## GaNaGeS4 (I-4)
r²SCAN+rVV10 results
volume of the conventional unit cell: 321.9 Å³
number of atoms in the cell: 14

## VCaO2 (R-3m)
r2SCAN results
remark: not the ground state
unit cell volume (hexagonal axes): 139.7 Å³
number of formula units Z: 3

## Zn2Cd3CaN2As2 (Pm)
r2SCAN results
volume of the unit cell (10 atoms): 182.4 Å³

## Ir4MgCd2Si (Amm2)
HSE12s results
unit-cell volume: 476.5 Å³
number of atoms in the cell: 32

## ordered Ba0.25Sr0.75Si2 (R32)
r2SCAN results
cell volume V (hexagonal axes, 36 atoms): 859.2 Å³
volume per atom: 23.87 Å³

## Fe6YGe6 (Immm)
r2SCAN results
cell volume: 370.8 Å³
number of formula units Z: 2
volume per atom: 14.26 Å³

## CdTh3C (Pm-3m)
r2SCAN results
volume of the conventional unit cell: 132.2 Å³
number of formula units Z: 1

## Rh6CaGe4 (P-6m2)
r2SCAN results
unit cell volume: 169.5 Å³
number of atoms in the cell: 11

## CuGeAsSe (R3m)
SevenNet-l3i5 (machine-learned potential) results
cell volume V (hexagonal axes): 272.9 Å³
number of formula units Z: 3

## VTaO5 (P2/m)
PBEsol results
unit-cell volume: 175.4 Å³
number of formula units Z: 2

## Te2S (P21)
r²SCAN+rVV10 results
cell volume (Z = 4): 367.2 Å³
volume per atom: 30.60 Å³

## WZrBaO6 (P312)
CHGNet 0.3.0+D3(BJ) (machine-learned potential) results
unit cell volume: 144.8 Å³
number of formula units Z: 1
volume per atom: 16.09 Å³

## Ga8P5As3 (Pm)
SevenNet-l3i5 (machine-learned potential) results
unit cell volume: 349.2 Å³
number of formula units Z: 1

## ordered Hg0.75Zn0.25S (Amm2)
PBEsol results
conventional cell volume: 381.2 Å³
number of atoms in the cell: 16
volume per atom: 23.82 Å³

## VCr (Pm-3m)
rSCAN results
unit cell volume (2 atoms): 24.31 Å³
volume per atom: 12.16 Å³

## CuMgCrTe3 (P63mc)
r²SCAN+rVV10 results
cell volume V: 319.2 Å³
number of formula units Z: 2